Simulation summary

formula, symmetry, theory, frequency of the lowest Γ-point optical mode (negative values denote imaginary frequencies) [cm-1]
Ru2Al3, I4/mmm, HSE, 149.4
Hf₂Ti₂CN₃, "Pmm2, No. 25", PET-OMat-S (machine-learned potential), 117.7